Hf5C4N (C2/m, No. 12) by r2SCAN meta-GGA -> unit cell volume 246.4 Å³, number of atoms in the cell 20, volume per atom 12.32 Å³
W5Mo2 (Fmmm, No. 69) by EAM (force field) -> unit cell volume 442.7 Å³, number of atoms in the cell 28
Co3Be2Al (P-3m1, No. 164) by r2SCAN meta-GGA -> unit cell volume (6 atoms) 57.12 Å³, volume per atom 9.520 Å³
Li2SrAs2 (P21/m) by HSEsol -> unit cell volume 199.4 Å³, number of atoms in the cell 10